Calculated properties

| Crystal | Symmetry | Functional | Result |
|---|---|---|---|
| hexagonal Ni₃Au₂Bi | P6̄m2 | optB88-vdW | volume of the conventional unit cell 104.6 Å³; number of formula units Z 1; volume per atom 17.44 Å³ |
| monoclinic InAlTe₂ | C2/m | r2SCAN meta-GGA | volume of the unit cell 620.1 Å³; number of atoms in the cell 16; volume per atom 38.76 Å³ |
| trigonal LaCr₂B₃ | P3̄m1 | r2SCAN meta-GGA | cell volume 170.3 Å³; number of formula units Z 2 |
| rhombohedral Rb₆Ti₇Te₁₄ | R3 | r2SCAN meta-GGA | volume of the conventional unit cell (hexagonal axes) 2642 Å³; number of atoms in the cell 81; volume per atom 32.62 Å³ |
| hexagonal Sc₂Cd | P6₃/mmc | vdW-DF-cx | unit-cell volume 132.5 Å³; number of atoms in the cell 6; volume per atom 22.09 Å³ |
| Ti6AuAs2 | P-62m | r2SCAN meta-GGA | unit cell volume (Z = 1) 149.0 Å³ |
| tetragonal Ru₂AlP | P4/mmm | r2SCAN meta-GGA | unit cell volume 50.88 Å³; number of formula units Z 1; volume per atom 12.72 Å³ |
| cubic Mn₃ZnC | Pm3̄m | DFT (PBEsol) | unit cell volume 54.18 Å³; number of atoms in the cell 5 |